DFT results

compound  space group  method  bulk modulus B0 [GPa]  measured
Ti₅AlGe₃  #193  DFT (r2SCAN)  135  -
tin monoarsenide (SnAs)  #107  r2SCAN+rVV10  61  -
YHfB₄  #191  DFT (r2SCAN)  207  -
Ba₂LaO₃  #71  DFT (r2SCAN)  88  -
VNi₃Ir  #8  DFT (r2SCAN)  247  -
NbPdSi  #194  SevenNet-0 (machine-learned potential)  196  -
LaMnTeO₆  #15  r2SCAN+U  136  -
Hg2Cd2ZnTe5  I-4m2  r2SCAN+rVV10  45  -
ScNiPdZn  #216  DFT (r2SCAN)  136  -
MgPt₂AuO₆  #65  DFT (r2SCAN)  195  -
Cu₃TiO₄  #14  r2SCAN+U  146  -
NiAl  C2/m  DFT (r2SCAN)  169  NiAl (Pm-3m): bulk modulus = 166 GPa